Calculated properties

Crystal  Space group  Functional  Remark  Result
Co3Mn4Ni  P4/mmm  GGA-PBEsol  -  conventional cell volume (8 atoms) 90.36 Å³
Ba4ISbTe2  F222  r²SCAN  -  cell volume V (32 atoms) 1425 Å³
CoNbNiSi2  I-4m2  PET-OMat-S (machine-learned potential)  -  unit-cell volume 129.3 Å³; number of formula units Z 2
C2H4O2SSe  Pc  r2SCAN+rVV10+SOC  -  conventional cell volume (Z = 2) 227.2 Å³
BaZr(BO3)2 (barium zirconium borate)  R-3  r²SCAN  -  cell volume V (hexagonal axes, Z = 3) 394.5 Å³; volume per atom 13.15 Å³
Hf2MoN4Ti  R3m  GGA-PBE  -  unit-cell volume (hexagonal axes) 258.8 Å³; number of formula units Z 3
Mo2N4TaW  Pmm2  PET-MAD-S 1.6 (machine-learned potential)  -  cell volume (Z = 2) 164.4 Å³; volume per atom 10.27 Å³
defect chalcopyrite zinc gallium sulfide  -  PET-OMAD-S (machine-learned potential)  -  unit cell volume 285.7 Å³; number of atoms in the cell 14; volume per atom 20.41 Å³
Br2Cs2I4Te  I4/mmm  r2SCAN+rVV10  -  cell volume V 748.6 Å³; number of atoms in the cell 18; volume per atom 41.59 Å³
Nb2O5Sr  Cmmm  MACE-MPA-0 (machine-learned potential)  -  volume of the unit cell 207.9 Å³; number of atoms in the cell 16
GdI6Rb3  C2  r2SCAN+rVV10  -  unit cell volume 1026 Å³; number of atoms in the cell 20
AgFeGa2Pt4  P4/mmm  MACE-MPA-0 (machine-learned potential)  not the ground state  cell volume V (8 atoms) 121.6 Å³; volume per atom 15.20 Å³
perovskite rubidium trifluoromanganate  -  B3LYP  -  cell volume V (5 atoms) 78.70 Å³
Cr3W2  C2/m  r²SCAN  -  cell volume V (Z = 4) 266.5 Å³
CuPt-ordered GaInSb2  -  r²SCAN  -  volume of the unit cell (hexagonal axes) 384.7 Å³; number of atoms in the cell 12
Ir6La2Zn  P-3m1  GGA-PBEsol  -  unit cell volume 161.9 Å³; number of atoms in the cell 9; volume per atom 17.99 Å³
Hf3ScGe4Sb4  I4mm  PET-OMAD-S (machine-learned potential)  -  volume of the conventional unit cell 488.3 Å³; number of atoms in the cell 24
InAl5N6  R3  GGA-PBE  -  unit-cell volume (hexagonal axes, 36 atoms) 411.1 Å³
N8Si5Sr2  Pmn21  revPBE  -  unit cell volume (30 atoms) 377.7 Å³
Al3BN4  I-42m  r²SCAN  -  cell volume (Z = 2) 146.9 Å³; volume per atom 9.180 Å³
In2Pd2RhSnY3  Amm2  r²SCAN  -  unit cell volume 387.2 Å³; number of formula units Z 2; volume per atom 21.51 Å³
CsRhF7  C2/m  r²SCAN  -  cell volume 322.6 Å³; number of atoms in the cell 18
Al2CoFe  Fm-3m  EAM (force field)  -  volume of the unit cell (Z = 4) 210.8 Å³; volume per atom 13.17 Å³
corkite (Fe3H6O14PPbS)  -  r2SCAN+U  -  unit cell volume (hexagonal axes) 777.7 Å³; number of atoms in the cell 78